Computed values

VCrNiIr in Pmmm
functional: r2SCAN
interband part of Im ε(ω) at a photon energy of 3 eV: 26
interband part of Im ε(ω) at a photon energy of 5 eV: 7.9

Ba2Pt4AgGe3 in P-4m2
functional: r2SCAN
interband part of Im ε(ω) at a photon energy of 3 eV: 8.2
interband part of Im ε(ω) at a photon energy of 5 eV: 5.7

Y3Rh4P4 in Immm
functional: r2SCAN
interband part of Im ε(ω) at a photon energy of 3 eV: 14
interband part of Im ε(ω) at a photon energy of 5 eV: 8.8

Pt3Zn4 in R-3m
functional: r2SCAN
interband part of Im ε(ω) at a photon energy of 3 eV: 8.6
interband part of Im ε(ω) at a photon energy of 5 eV: 5.7

TiZnAl6 in P4/mmm
functional: r2SCAN
interband part of Im ε(ω) at a photon energy of 0.5 eV: 122
interband part of Im ε(ω) at a photon energy of 0.75 eV: 63
interband part of Im ε(ω) at a photon energy of 1 eV: 61
interband part of Im ε(ω) at a photon energy of 1.25 eV: 71
interband part of Im ε(ω) at a photon energy of 1.5 eV: 61
interband part of Im ε(ω) at a photon energy of 2 eV: 42

Mg4Au5Bi in P4/mmm
functional: r2SCAN
interband part of Im ε(ω) at a photon energy of 0.5 eV: 129
interband part of Im ε(ω) at a photon energy of 0.75 eV: 95
interband part of Im ε(ω) at a photon energy of 1 eV: 55
interband part of Im ε(ω) at a photon energy of 1.25 eV: 38
interband part of Im ε(ω) at a photon energy of 1.5 eV: 31
interband part of Im ε(ω) at a photon energy of 2 eV: 16

MgRh6Zn5 in Immm
functional: r2SCAN
interband part of Im ε(ω) at a photon energy of 3 eV: 11
interband part of Im ε(ω) at a photon energy of 5 eV: 4.9

Mn2FeZn in P4mm
functional: r2SCAN
interband part of Im ε(ω) at a photon energy of 0.5 eV: 109
interband part of Im ε(ω) at a photon energy of 0.75 eV: 60
interband part of Im ε(ω) at a photon energy of 1 eV: 51
interband part of Im ε(ω) at a photon energy of 1.25 eV: 40
interband part of Im ε(ω) at a photon energy of 1.5 eV: 30
interband part of Im ε(ω) at a photon energy of 2 eV: 16

Nb2RhIr9 in P4/mmm
functional: r2SCAN
interband part of Im ε(ω) at a photon energy of 3 eV: 28
interband part of Im ε(ω) at a photon energy of 5 eV: 10

Ni3RhAs8 in P2/m
functional: r2SCAN
interband part of Im ε(ω) at a photon energy of 0.5 eV: 22
interband part of Im ε(ω) at a photon energy of 0.75 eV: 29
interband part of Im ε(ω) at a photon energy of 1 eV: 26
interband part of Im ε(ω) at a photon energy of 1.25 eV: 25
interband part of Im ε(ω) at a photon energy of 1.5 eV: 26
interband part of Im ε(ω) at a photon energy of 2 eV: 24

Mg5Pd6As in Cmmm
functional: r2SCAN
interband part of Im ε(ω) at a photon energy of 0.5 eV: 88
interband part of Im ε(ω) at a photon energy of 0.75 eV: 47
interband part of Im ε(ω) at a photon energy of 1 eV: 31
interband part of Im ε(ω) at a photon energy of 1.25 eV: 20
interband part of Im ε(ω) at a photon energy of 1.5 eV: 16
interband part of Im ε(ω) at a photon energy of 2 eV: 11

Ti4RhIr3 in I4/mmm
functional: r2SCAN
interband part of Im ε(ω) at a photon energy of 0.5 eV: 20
interband part of Im ε(ω) at a photon energy of 0.75 eV: 14
interband part of Im ε(ω) at a photon energy of 1 eV: 16
interband part of Im ε(ω) at a photon energy of 1.25 eV: 18
interband part of Im ε(ω) at a photon energy of 1.5 eV: 22
interband part of Im ε(ω) at a photon energy of 2 eV: 27

Y2P in Pnma
functional: r2SCAN
interband part of Im ε(ω) at a photon energy of 3 eV: 11
interband part of Im ε(ω) at a photon energy of 5 eV: 7.7

Ca2Pd9Bi in P4/mmm
functional: r2SCAN
interband part of Im ε(ω) at a photon energy of 3 eV: 11
interband part of Im ε(ω) at a photon energy of 5 eV: 6.5

La3MgGa2 in P4/mmm
functional: r2SCAN
interband part of Im ε(ω) at a photon energy of 3 eV: 10
interband part of Im ε(ω) at a photon energy of 5 eV: 6.0

Y2IrGa2 in C2/m
functional: r2SCAN
interband part of Im ε(ω) at a photon energy of 0.5 eV: 46
interband part of Im ε(ω) at a photon energy of 0.75 eV: 39
interband part of Im ε(ω) at a photon energy of 1 eV: 28
interband part of Im ε(ω) at a photon energy of 1.25 eV: 26
interband part of Im ε(ω) at a photon energy of 1.5 eV: 20
interband part of Im ε(ω) at a photon energy of 2 eV: 16

ZrAgInSn in Pmmm
functional: r2SCAN
interband part of Im ε(ω) at a photon energy of 0.5 eV: 35
interband part of Im ε(ω) at a photon energy of 0.75 eV: 24
interband part of Im ε(ω) at a photon energy of 1 eV: 17
interband part of Im ε(ω) at a photon energy of 1.25 eV: 15
interband part of Im ε(ω) at a photon energy of 1.5 eV: 19
interband part of Im ε(ω) at a photon energy of 2 eV: 25

La3Pt2P4 in C2/m
functional: r2SCAN
interband part of Im ε(ω) at a photon energy of 0.5 eV: 49
interband part of Im ε(ω) at a photon energy of 0.75 eV: 26
interband part of Im ε(ω) at a photon energy of 1 eV: 23
interband part of Im ε(ω) at a photon energy of 1.25 eV: 20
interband part of Im ε(ω) at a photon energy of 1.5 eV: 20
interband part of Im ε(ω) at a photon energy of 2 eV: 13

Ti10CSb6 in P-31m
functional: r2SCAN
interband part of Im ε(ω) at a photon energy of 3 eV: 13
interband part of Im ε(ω) at a photon energy of 5 eV: 12

Mg4PdAg in P4/mmm
functional: r2SCAN
interband part of Im ε(ω) at a photon energy of 3 eV: 7.3
interband part of Im ε(ω) at a photon energy of 5 eV: 2.4

AgPdSe2 in R-3m
functional: r2SCAN
interband part of Im ε(ω) at a photon energy of 3 eV: 3.0
interband part of Im ε(ω) at a photon energy of 5 eV: 5.7

SrRh6Sb3As in P-6m2
functional: r2SCAN
interband part of Im ε(ω) at a photon energy of 3 eV: 14
interband part of Im ε(ω) at a photon energy of 5 eV: 8.0

Y3Pt8Zn in R3m
functional: r2SCAN
interband part of Im ε(ω) at a photon energy of 3 eV: 14
interband part of Im ε(ω) at a photon energy of 5 eV: 6.5

SrPd2GaSn in P4/nmm
functional: r2SCAN
interband part of Im ε(ω) at a photon energy of 3 eV: 5.4
interband part of Im ε(ω) at a photon energy of 5 eV: 5.8